compound	symmetry	theory	result
SnGe2O6	P42/mnm	HSE	volume of the unit cell (Z = 2) 182.7 Å³
monoclinic CrInGeS₄	P2/m, no. 10	r²SCAN	volume of the unit cell 158.5 Å³; number of atoms in the cell 7; volume per atom 22.65 Å³
orthorhombic AlGa₃Hf₄	Pmm2, no. 25	r²SCAN+SOC	volume of the unit cell 148.9 Å³; number of formula units Z 1
triclinic Zr₃HfSb₂	P1, no. 1	HSE	volume of the unit cell 267.2 Å³; number of formula units Z 2
tetragonal AgHoTe₂	P4̄2₁m, no. 113	MACE-MPA-0 (machine-learned potential)	volume of the unit cell (Z = 2) 236.3 Å³; volume per atom 29.53 Å³
cubic double perovskite strontium aluminum niobate	-	revPBE+D3	volume of the unit cell 474.4 Å³; number of atoms in the cell 40; volume per atom 11.86 Å³
elpasolite-type InAgCs₂F₆	-	GGA-PBEsol	volume of the unit cell 733.8 Å³; number of formula units Z 4
cubic In₃Cd	Pm3̄m, no. 221	r²SCAN	volume of the unit cell 100.8 Å³; number of atoms in the cell 4; volume per atom 25.21 Å³
ZrSi2-type hafnium disilicide	-	PET-OMat-S (machine-learned potential)	volume of the unit cell (12 atoms) 197.1 Å³
rhombohedral Cu₅Mg	R32, no. 155	r²SCAN	volume of the unit cell (hexagonal axes, 18 atoms) 223.0 Å³
orthorhombic HMnSe₂	Cmcm, no. 63	LDA	volume of the unit cell (16 atoms) 273.9 Å³; volume per atom 17.12 Å³
trigonal SnPdCuAu	P3m1, no. 156	GGA-PBEsol	volume of the unit cell 72.95 Å³; number of formula units Z 1
orthorhombic TiCa₂F₆	Immm, no. 71	r²SCAN	volume of the unit cell (Z = 2) 228.1 Å³
hexagonal Co₆ZrGe₆	P6/mmm, no. 191	LDA	volume of the unit cell (Z = 1) 161.5 Å³; volume per atom 12.42 Å³
triclinic Cr₃Ga₂O₈	P1, no. 1	r²SCAN+U	volume of the unit cell 126.9 Å³; number of formula units Z 1
hexagonal AlFe₃Te₂	P6₃/mmc, no. 194	r²SCAN	volume of the unit cell 248.2 Å³; number of atoms in the cell 12
monoclinic Mn₂Dy₅O₁₂	C2/m, no. 12	r²SCAN+U	volume of the unit cell (38 atoms) 477.3 Å³
zinc-blende gallium monoarsenide	-	GFN1-xTB (tight binding)	volume of the unit cell 192.7 Å³; number of atoms in the cell 8
monoclinic Zr₂HfC₂	C2/m, no. 12	r²SCAN	volume of the unit cell 309.2 Å³; number of atoms in the cell 20
rhombohedral Si₅C₄Ge	R3m, no. 160	rev-vdW-DF2	volume of the unit cell (hexagonal axes, 30 atoms) 380.5 Å³
hexagonal Nb₄SiC₃	P6₃/mmc, no. 194	r²SCAN	volume of the unit cell 201.2 Å³; number of atoms in the cell 16
monoclinic HgSn₂Pb₂S₅	Cm, no. 8	GGA-PBEsol	volume of the unit cell 490.7 Å³; number of formula units Z 2; volume per atom 24.54 Å³
trigonal Hf₃Al₂N₅	P3m1, no. 156	r²SCAN	volume of the unit cell (10 atoms) 113.3 Å³; volume per atom 11.33 Å³
cubic antiperovskite Li₃SeF	-	HSE	volume of the unit cell (5 atoms) 62.00 Å³
hexagonal GaCu₃	P6₃/mmc, no. 194	r²SCAN	volume of the unit cell (Z = 2) 96.80 Å³
tetragonal Zn₂MgSeTe₂	I4̄m2, no. 119	PET-OMAD-S (machine-learned potential)	volume of the unit cell 331.6 Å³; number of formula units Z 2; volume per atom 27.64 Å³
monoclinic AgCdAu₆Mn	Cm, no. 8	PET-OMat-S (machine-learned potential)	volume of the unit cell 321.2 Å³; number of atoms in the cell 18; volume per atom 17.84 Å³
rhombohedral TaNa₇O₆	R3, no. 146	OFR2	volume of the unit cell (hexagonal axes) 541.8 Å³; number of formula units Z 3
ZnAu2Cl4	I-4	r²SCAN+rVV10	volume of the unit cell 328.4 Å³; number of formula units Z 2
orthorhombic caesium tetrachlorogallate	Pnma, no. 62	r²SCAN+rVV10	volume of the unit cell 752.6 Å³; number of formula units Z 4
tetragonal Ti₂ZrBa₃O₉	P4/mmm, no. 123	r²SCAN	volume of the unit cell (Z = 1) 202.7 Å³
tetragonal LiNa₂OCl	P4/mmm, no. 123	r²SCAN	volume of the unit cell 77.70 Å³; number of atoms in the cell 5